DFT results

When tetragonal CeMgSbN (P4/nmm) is calculated with r²SCAN+rVV10, the net magnetization is 0.00 Bohr magnetons per atom.
We ran r2SCAN on monoclinic Na3Tl3OsO8 (C2/m) and found that its net magnetization is 0.00 Bohr magnetons per atom.
We ran PBEsol on tetragonal Fe3Pt2Pd3 (P-4m2) (+4.5% equibiaxial strain in (001), other strain components zero) and found that its net magnetization is 1.37 Bohr magnetons per atom.
We ran r2SCAN on monoclinic Co2MnO5(OH) (Cm) (remark: the magnetic order is undecided) and found that its net magnetization is 0.00 Bohr magnetons per atom.
We ran r2SCAN on monoclinic Li2CeBiS4 (P2/m) and found that its net magnetization is 0.12 Bohr magnetons per atom.
We ran r²SCAN+U on monoclinic FePaAsO5 (C2/c) and found that its net magnetization is 0.00 Bohr magnetons per atom.
We ran r2SCAN on MnVF6 (R-3) and found that its net magnetization is 0.75 Bohr magnetons per atom.
When LaCuTe2 (Pnma) is calculated with r²SCAN+rVV10, the net magnetization is 0.00 Bohr magnetons per atom.
We ran r2SCAN on Na3Cr3NbS8 (R-3m) and found that its net magnetization is 0.53 Bohr magnetons per atom.
When tetragonal PdNi2Ga (P4/mmm) (lattice parameters set to PdNi2Al values) is calculated with HSE03, the net magnetization is 0.32 Bohr magnetons per atom.
When half-Heusler ErPtBi (+2% (001) biaxial strain) is calculated with PBEsol, the net magnetization is 0.91 Bohr magnetons per atom.
When MoOF3 (Cm) is calculated with r²SCAN+U+rVV10, the net magnetization is 0.00 Bohr magnetons per atom.
We ran r2SCAN on hexagonal Yb2Co12P7 (P-6) and found that its net magnetization is 0.36 Bohr magnetons per atom.
We ran r2SCAN on trigonal TiMnGaC (P-3m1) and found that its net magnetization is 0.00 Bohr magnetons per atom.
We ran r2SCAN on MnNb3O6 (C2/m) and found that its net magnetization is 0.00 Bohr magnetons per atom.
When orthorhombic Zr3Co3Ga (Cmcm) is calculated with r2SCAN, the net magnetization is 0.00 Bohr magnetons per atom.